Computed values

Task: estimate the PET-MAD-S 1.6 (machine-learned potential) result for B<sub>3</sub>PAsSb (P3m1).
Answer: shear modulus (Hill average) 110.1 GPa, Young's modulus (Hill average) 259.6 GPa, elastic constant C11 290.4 GPa, elastic constant C12 62.98 GPa, elastic constant C13 44.23 GPa and elastic constant C33 329.3 GPa

Q: What does DFT-HSE06 give for Ag₃OsI₂Br₆ (C2/m, no. 12)?
A: The theoretical band gap is 0.31 eV.

Task: estimate the DFT-r2SCAN result for Ta<sub>5</sub>Nb<sub>2</sub>Co<sub>6</sub> (R-3m).
Answer: nearest neighbours (Co–Co) 2.41 Å, nearest neighbours (Ta–Co) 2.50 Å, nearest neighbours (Nb–Nb) 2.54 Å and nearest neighbours (Ta–Nb) 2.71 Å

Q: What does r2SCAN+SOC give for In2Te2S (Imm2)?
A: The undoped Seebeck coefficient (a, 900 K) is -493 μV/K, the undoped Seebeck coefficient (b, 900 K) is -534 μV/K and the undoped Seebeck coefficient (c, 900 K) is -408 μV/K.